DFT results

With r2SCAN, we obtain for monoclinic Hf2Li10MoN8 (P2_1/m, No. 11) a m*_DOS,e of 3.54 m_0, an electron effective mass in the lightest direction of 0.67 m_0, a heaviest principal electron mass of 7.67 m_0, a vertical energy gap from the conduction band edge to the next band up of 0.10 eV, a m*_DOS,h of 1.72 m_0 and a smallest principal effective mass of holes of 0.40 m_0.